Computed values

## BiSbTeSe2 (space group R3m)
r2SCAN meta-GGA results
D_calc: 6.56 g/cc
energy above the lowest-energy combination of other phases: 51 meV/atom
atomization energy per atom: 2.69 eV atom⁻¹

## BaLuP2O8 (space group P-3m1, No. 164), under 8 GPa
GGA-PBEsol results
density of electronic states g(E) within roughly 0.4 eV on either side of the Fermi level: 0.711 states/eV per atom

## Ba2H2BrI (space group P4mm, No. 99)
GGA-PBEsol results
lowest q = 0 optical phonon frequency ν_opt (minus sign if imaginary): 56.16 cm-1
average ε_∞: 4.448
mean long-wavelength refractive index: 2.109
signed birefringence (n_ε − n_ω): -0.010

## NiPdTe4 (space group P2/m, No. 10)
r²SCAN+rVV10 results
ε_2^inter(0.5 eV): 91
ε_2^inter(0.75 eV): 61
ε_2^inter(1 eV): 44
ε_2^inter(1.25 eV): 40
ε_2^inter(1.5 eV): 36
ε_2^inter(2 eV): 20

## Pd2PtZn2 (space group Cmmm, No. 65)
r2SCAN meta-GGA results
electric field gradient V_zz at Pd: 3.96 ×10²¹ V/m²
magnitude of C_Q(Pd): 63.3 MHz
position of the highest-frequency peak in the palladium NQR spectrum: 18.8 MHz
electric field gradient V_zz at Zn: -1.17 ×10²¹ V/m²
electric field gradient asymmetry η at the zinc nucleus: 0.29

## C9H15F3O3 (space group P6_3, No. 173)
r²SCAN+rVV10 results
⟨q_Bader⟩(C): 0.51 e
⟨q_Bader⟩(H): 0.05 e
⟨q_Bader⟩(O): -1.12 e
⟨q_Bader⟩(F): -0.68 e

## CsTl2LaBr6 (space group R3, No. 146)
r²SCAN+rVV10 results
effective mass of holes in the a–b plane: 1.4 m_0
hole mass parallel to the c-axis: 2.2 m_0

## TiSnS4 (space group P-3m1, No. 164), (0001) in-plane biaxial strain of +0.75%
MACE-MPA-0+D3(BJ) (machine-learned potential) results
E_strain: 1.215 meV/atom
mean biaxial stress (tension positive): 1.254 GPa